Calculated properties

Within HSE06 + SOC, holes in KBePO4 in Pna21 is found to have a S at carrier concentration 1e+18 cm⁻³ and T = 300 K of 665 μV K⁻¹, a S at carrier concentration 1e+19 cm⁻³ and T = 300 K of 467 μV K⁻¹, a S at carrier concentration 1e+20 cm⁻³ and T = 300 K of 273 μV K⁻¹ and a S at carrier concentration 1e+21 cm⁻³ and T = 300 K of 104 μV K⁻¹.